We ran r²SCAN on cubic germanium(II) selenide and found that its cell volume V is 177.4 Å³, its number of formula units Z is 4 and its volume per atom is 22.18 Å³. When MgSnO₂ (P4mm) is calculated with SevenNet-l3i5+D3(BJ) (machine-learned potential), the cell volume V is 66.53 Å³ and the number of atoms in the cell is 4. We ran r²SCAN+rVV10 on Au₃Ag₃Sn₂ (P-6m2) and found that its cell volume V (Z = 1) is 148.7 Å³. We ran r²SCAN on LaMg₄Ni₂ (Cmmm) and found that its cell volume V (Z = 2) is 285.9 Å³. We ran BEEF-vdW on AuGeTe₄ (C2/m) and found that its cell volume V (12 atoms) is 349.3 Å³ and its volume per atom is 29.11 Å³. We ran r²SCAN+rVV10 on Ag2HgGeTe3S (Cm) and found that its cell volume V is 464.2 Å³, its number of atoms in the cell is 16 and its volume per atom is 29.01 Å³. When CuCd2ZnO4 (Pm) is calculated with PBE, the cell volume V is 114.1 Å³ and the number of atoms in the cell is 8. When Mg₂CdSc₆In₃ (C2/m) is calculated with BEEF-vdW, the cell volume V (Z = 2) is 545.8 Å³. When SnGe₆C (R3m) is calculated with GFN1-xTB (tight binding), the cell volume V (hexagonal axes) is 523.6 Å³ and the number of atoms in the cell is 24. We ran optPBE-vdW on Ta₂AuNiCu₂In₂ (P-4m2) and found that its cell volume V is 131.9 Å³ and its number of formula units Z is 1. We ran LDA on PbSnSTe (P4/mmm) and found that its cell volume V (4 atoms) is 113.2 Å³. When LuTaOs₂Si (P4/mbm) is calculated with PBE, the cell volume V is 337.2 Å³ and the number of formula units Z is 4.